compound; symmetry; functional; result
Cu4Ag5; Fmmm, no. 69; DFT-PBEsol; "cell volume V 515.0 Å³; number of atoms in the cell 36"
CuAu-type GaInAs2; -; MACE-MPA-0 (machine-learned potential); "volume of the unit cell 107.1 Å³; number of formula units Z 1"
Cu2SiO3; Cmc21, no. 36; PET-MAD-S 1.6+D3(BJ) (machine-learned potential); "conventional cell volume 298.7 Å³; number of formula units Z 4; volume per atom 12.45 Å³"
SnCuNi2; I-4m2, no. 119; DFT-r2SCAN; "unit cell volume (Z = 2) 103.7 Å³; volume per atom 12.97 Å³"
In4AuAgYb2; Amm2, no. 38; r2SCAN+SOC; "unit cell volume 370.1 Å³; number of atoms in the cell 16"
RhLi; P-6m2, no. 187; MACE-MPA-0 (machine-learned potential); cell volume (Z = 1) 26.76 Å³
GdNi5; P6/mmm; DFT-PBEsol; "unit cell volume (6 atoms) 78.64 Å³; volume per atom 13.11 Å³"
RuZr5; P4/mmm, no. 123; PET-OMAD-S (machine-learned potential); "cell volume V 122.0 Å³; number of atoms in the cell 6"
B1 scandium nitride; -; DFT-r2SCAN; "volume of the unit cell 91.73 Å³; number of atoms in the cell 8"
GeSb2Se2Te2; R-3m, no. 166; PET-OMAD-S (machine-learned potential); volume of the unit cell (hexagonal axes, Z = 3) 552.5 Å³
V2CrPd8; C2/m; DFT-r2SCAN; "unit-cell volume 322.3 Å³; number of formula units Z 2"
Mo2CaO7; P-1, no. 2; DFT-r2SCAN; "conventional cell volume (20 atoms) 317.6 Å³; volume per atom 15.88 Å³"
Ga6AsSb5; Cm, no. 8; PET-MAD-S 1.6 (machine-learned potential); "cell volume 668.2 Å³; number of atoms in the cell 24"
Ni2CoSi3Ge3; Imm2, no. 44; DFT-PBE; unit cell volume (Z = 2) 258.4 Å³
PtBTe3; R-3, no. 148; HSE06+D3; conventional cell volume (hexagonal axes, Z = 6) 639.9 Å³
SnIr2U2; P4/mbm, no. 127; MACE-MPA-0 (machine-learned potential); volume of the conventional unit cell (10 atoms) 209.4 Å³